Calculated properties

tetragonal VNi12Cu3 (P4/mmm) was studied in r2SCAN meta-GGA, where its vanadium site moment equals -0.21 μ_B.
Within r²SCAN+rVV10 with HSE06 band edges, the Se vacancy (V_Se) in monoclinic In2Te2Se (Cc) is found to have a full width at half maximum of the emission band at 300 K for hole capture at charge -1 of 0.31 eV.
tetragonal ordered Sn0.25Ge0.5Si0.25 (I-42d) (at 300 K) was studied in r2SCAN meta-GGA, where its third- to second-order force ratio F3/F2 in percent at classical thermal displacements equals 15, its four-phonon scattering as a percentage of all scattering of heat-carrying phonons equals 9 and its coherences' conductivity κC as a percentage of total lattice thermal conductivity equals 1.
W substituting for Sc (next to 9 Ag and 1 Au) in Sc2AuAg3 (P4mm) (1 in 8) was studied in r2SCAN meta-GGA, where its density of states N(E) averaged over approximately EF ± 0.4 eV equals 0.361 states/eV per atom.
orthorhombic ZrRuIrAl (Imm2) was studied in PBEsol+DMFT, where its largest persistent d-electron local moment in the paramagnet equals 0.050 μ_B and its largest instantaneous d-shell moment m_inst equals 1.418 μ_B.
Within r2SCAN meta-GGA, tetragonal MnRuRh6 (P4/mmm) is found to have a magnetic moment of 0.00 μ_B/atom.
Within r²SCAN+U, tetragonal Li2CeUF8 (I-4) is found to have a volume of 13.5 Å³ per atom.
Within r2SCAN meta-GGA, tetragonal YIr2Si2 (I4/mmm) is found to have a D_calc of 10.73 g/cm³, an E_compound − E_competing phases of -95 meV atom⁻¹, a cohesive energy (E_coh) of 6.71 eV per atom and a D(EF) of 0.35 per eV per atom.
Within r2SCAN meta-GGA, monoclinic Ba2RhNpS6 (C2/m) is found to have a mean Bader basin volume V_Bader of Ba of 26.9 Å3, a mean Bader basin volume V_Bader of Rh of 13.8 Å3, a mean Bader basin volume V_Bader of Np of 17.6 Å3 and a mean Bader basin volume V_Bader of S of 26.5 Å3.
orthorhombic Sc6Rh2Pd (Fmmm) was studied in r2SCAN meta-GGA, where its Fermi-level density of states equals 0.55 per eV per atom.
Within derived from G0W0@HSE06, AgAsTeO6 (P-31c) is found to have a G0W0 correction to the HSE06 band gap of 1.10 eV.
trigonal NaTaTeO6 (P-31c) was studied in r2SCAN meta-GGA, where its volume equals 13.5 Å³ per atom.
Within GGA-PBEsol, trigonal MgZn5O6 (P-3m1) (+0.5% uniaxial strain along [0001]) (remark: doubtful) is found to have an average high-frequency dielectric constant of 4.987 and a long-wavelength index of refraction (isotropic average) of 2.233.
Within PET-OMAD-S (machine-learned potential), tetragonal TiPd7 (I4/mmm) (+2.4% biaxial strain in the (100) plane, other dimensions held) is found to have a frequency of the lowest Γ-point optical mode (negative values denote imaginary frequencies) of 89.75 1/cm.
Within HSE06 hybrid DFT, the neutral Co vacancy (V_Co) (site 2 of 4) in monoclinic Zr3Co8Ni (Cm) (36-atom cell) is found to have a density of states N(E) averaged over approximately EF ± 0.4 eV of 0.441 states/eV per atom, a spin polarization P close to the Fermi level of 9.34 %, a net μ_spin per cell of 37.99 μ_B and a max. atomic spin moment ms of 2.073 μ_B.
Within r2SCAN meta-GGA, monoclinic Sr3Ag2Au4 (C2/m) is found to have a distance between the nearest silver and gold atoms of 2.74 Å and a distance between the nearest strontium and gold atoms of 3.23 Å.
monoclinic CsAuSiSe3 (C2/m) was studied in r²SCAN+rVV10, where its ΔE_hull equals 8 meV atom⁻¹, its cohesive energy (E_coh) equals 3.68 eV per atom, its D_calc equals 5.27 g/cm³ and its formation energy per atom including spin-orbit coupling equals -0.750 eV per atom.
orthorhombic BaTeS2 (Imm2) was studied in r²SCAN+rVV10 and r²SCAN, where its electron–LO-phonon coupling constant αe equals 1.80, its polaron binding energy for electrons equals 41 meV, its polaronic electron mass equals 1.7 m_0, its dimensionless Fröhlich hole–phonon coupling constant equals 1.26, its Eb (hole polaron) equals 28 meV and its m* (hole polaron) equals 0.70 m_0.
tetragonal CaPt2Ge2 (I4/mmm) was studied in r²SCAN-L, where its density of states N(E) averaged over approximately EF ± 0.2 eV equals 0.497 states/eV per atom.
monoclinic TlBiO2 (C2/c) was studied in r²SCAN+rVV10, where its computed min. direct gap (incl. SOC) equals 2.18 eV.
KUTaS6 (P312) was studied in r²SCAN+rVV10, where its bulk/shear modulus ratio equals 2.51, its P-wave velocity VP equals 2.97 km s⁻¹, its shear wave velocity equals 1.51 km s⁻¹, its Debye sound velocity vD equals 1.70 km s⁻¹, its Debye temperature TD equals 168 K and its κ_min equals 0.37 W/(m·K).
Within HSEsol, Na substituting for Si (Na_Si) in hexagonal SiO2 (P6322) (1 in 12) (remark: doubtful: the cell's symmetry or starting geometry may have kept it from a lower structure) is found to have a computed largest spacing between adjacent energy levels near the Fermi level of 4.527 eV and a computed energy of the lowest unoccupied state relative to the highest occupied state of 0.766 eV. In experiments on undoped SiO2 (phase not stated), the band gap is 9.0 eV (300 K).
tetragonal HfRu2Cu (P4/mmm) (at 4 GPa) was studied in HSE06 hybrid DFT, where its density of states N(E) averaged over approximately EF ± 0.2 eV equals 0.609 states/eV per atom and its mean Fermi speed equals 7.073 10⁵ m/s.
Within PET-MAD-S 1.6 (machine-learned potential), tetragonal Nb2Pt (I4/mcm) (at 6 GPa) (remark: without LO-TO splitting) is found to have a top zone-centre optical mode of 278 1/cm.